Simulation summary

compound & symmetry & case & theory & result \\
\hline
Na$_{2}$AgAlP$_{2}$ & Ibam, orthorhombic & - & r2SCAN & formation energy relative to the convex hull 0.0 meV per atom; cohesive energy of the solid 3.11 eV/atom; mass density 3.43 g/cc \\
Ca2Cu3Ge & P63/mmc & - & r2SCAN & position of the reflectivity dip 580 nm; reflectance R(λ$_{dip}$) 47 % \\
C11H9Cl2NO2 & P-1 & - & r2SCAN+rVV10 & atomic volume 11 Å^3/atom \\
Cs$_{2}$AgGaCl$_{6}$ & Fm-3m, cubic & (110) face, 10.8 Å film & HSE06 & surface energy per unit area 0.2 J m⁻² \\